compound & symmetry & functional & result & experiment \\
\hline
V3Cr3C & Fd-3m & r2SCAN & E above hull 154 meV/atom; cohesive energy E$_{c}$ 4.68 eV per atom; electronic DOS g(E$_{F}$) 0.24 per eV per atom; γ$_{band}$ 3.99 mJ/(mol K²); density ρ 6.65 g/cm³ & - \\
Pd8B2As & C2/m & r2SCAN & E above hull 84 meV/atom; cohesive energy E$_{c}$ 4.59 eV per atom; electronic DOS g(E$_{F}$) 0.39 per eV per atom; γ$_{band}$ 10.2 mJ/(mol K²); density ρ 10.51 g/cm³ & - \\
Zr2Si & P-62m & r2SCAN & E above hull 56 meV/atom; cohesive energy E$_{c}$ 6.12 eV per atom; electronic DOS g(E$_{F}$) 0.56 per eV per atom; γ$_{band}$ 3.93 mJ/(mol K²); density ρ 5.88 g/cm³ & Zr2Si (Al2Cu type, I4/mcm): density 6.04 g/cm³ \\
ZrPt$_{5}$ & Cmmm & r2SCAN & E above hull 13 meV/atom; cohesive energy E$_{c}$ 6.44 eV per atom; electronic DOS g(E$_{F}$) 0.65 per eV per atom; γ$_{band}$ 9.18 mJ/(mol K²); density ρ 18.45 g/cm³; formation energy per atom including spin-orbit coupling -0.731 eV per atom & - \\
La6Au2CN & P21/c & r2SCAN & E above hull 15 meV/atom; cohesive energy E$_{c}$ 5.04 eV per atom; electronic DOS g(E$_{F}$) 0.75 per eV per atom; γ$_{band}$ 17.7 mJ/(mol K²); density ρ 7.93 g/cm³; formation energy per atom including spin-orbit coupling -0.769 eV per atom & - \\
Ti$_{12}$InSn$_{3}$ & Pmmm & r2SCAN & E above hull 3 meV/atom; cohesive energy E$_{c}$ 4.58 eV per atom; electronic DOS g(E$_{F}$) 0.60 per eV per atom; γ$_{band}$ 22.6 mJ/(mol K²); density ρ 5.92 g/cm³; formation energy per atom including spin-orbit coupling -0.305 eV per atom & - \\
Y$_{2}$Ta$_{3}$Ge$_{4}$ & P2$_{1}$/c & r2SCAN & E above hull 0.0 meV/atom; cohesive energy E$_{c}$ 6.00 eV per atom; electronic DOS g(E$_{F}$) 0.43 per eV per atom; γ$_{band}$ 9.00 mJ/(mol K²); density ρ 10.03 g/cm³; formation energy per atom including spin-orbit coupling -0.710 eV per atom & - \\
GaSn & Cmcm & r2SCAN & E above hull 142 meV/atom; cohesive energy E$_{c}$ 2.91 eV per atom; electronic DOS g(E$_{F}$) 0.44 per eV per atom; γ$_{band}$ 2.08 mJ/(mol K²); density ρ 6.74 g/cm³; formation energy per atom including spin-orbit coupling 0.144 eV per atom & - \\
SrCa$_{3}$Ga$_{4}$ & P4/mmm & r2SCAN & E above hull 73 meV/atom; cohesive energy E$_{c}$ 2.88 eV per atom; electronic DOS g(E$_{F}$) 0.35 per eV per atom; γ$_{band}$ 6.64 mJ/(mol K²); density ρ 3.96 g/cm³ & - \\
YCu$_{8}$In$_{3}$ & R3m & r2SCAN & E above hull 12 meV/atom; cohesive energy E$_{c}$ 3.70 eV per atom; electronic DOS g(E$_{F}$) 0.19 per eV per atom; γ$_{band}$ 5.3 mJ/(mol K²); density ρ 8.64 g/cm³ & - \\
CeHo$_{2}$TmN$_{4}$ & P2/m & r2SCAN & E above hull 29 meV/atom; electronic DOS g(E$_{F}$) 0.43 per eV per atom; γ$_{band}$ 8.16 mJ/(mol K²); density ρ 9.88 g/cm³; net magnetization M excluding the 4f moments of holmium and thulium 0.53 μB per formula unit & - \\
La$_{3}$Ir$_{2}$Ga$_{9}$ & Immm & r2SCAN & E above hull 100 meV/atom; cohesive energy E$_{c}$ 4.35 eV per atom; electronic DOS g(E$_{F}$) 0.42 per eV per atom; γ$_{band}$ 14.0 mJ/(mol K²); density ρ 8.74 g/cm³; formation energy per atom including spin-orbit coupling -0.665 eV per atom & - \\
Y4Mg3Rh2 & P2/m & r2SCAN & E above hull 21 meV/atom; cohesive energy E$_{c}$ 4.07 eV per atom; electronic DOS g(E$_{F}$) 0.75 per eV per atom; γ$_{band}$ 15.93 mJ/(mol K²); density ρ 4.70 g/cm³ & - \\
CaRh$_{4}$B & P6/mmm & r2SCAN & E above hull 78 meV/atom; cohesive energy E$_{c}$ 5.38 eV per atom; electronic DOS g(E$_{F}$) 0.92 per eV per atom; γ$_{band}$ 12.96 mJ/(mol K²); density ρ 8.47 g/cm³ & - \\
Ca$_{4}$MgPt & F$\bar{4}$3m & r2SCAN & E above hull 9 meV/atom; cohesive energy E$_{c}$ 3.08 eV per atom; electronic DOS g(E$_{F}$) 0.70 per eV per atom; γ$_{band}$ 9.84 mJ/(mol K²); density ρ 3.38 g/cm³; formation energy per atom including spin-orbit coupling -0.438 eV per atom & - \\
SnP & I4mm & r2SCAN & E above hull 41 meV/atom; cohesive energy E$_{c}$ 3.33 eV per atom; electronic DOS g(E$_{F}$) 0.24 per eV per atom; γ$_{band}$ 1.14 mJ/(mol K²); density ρ 5.55 g/cm³; formation energy per atom including spin-orbit coupling -0.006 eV per atom & density 5.68 g/cm³ (GeP type, tetragonal, high-pressure phase quenched to ambient, powder X-ray diffraction) \\